[r2SCAN+rVV10 shifted to the HSE06 gap] Au2GeS3 (Cmc2_1): n (E ∥ a, λ = 589 nm) = 2.80, index of refraction for b-polarized light (589 nm) = 2.92, refractive index n_c at 589 nm = 3.02